| Formula | Symmetry | Method | Oxidation limit against Li [V] | Reduction limit against Li [V] | Capacity for Li of the first step of oxidation [mAh/g] | Capacity for Li of the first step of reduction [mAh/g] | Width of the voltage window against Li [V] |
|---|---|---|---|---|---|---|---|
| RbLi6NbO6 | R-3m | r²SCAN | 2.83 | 0.59 | 170 | 85 | 2.24 |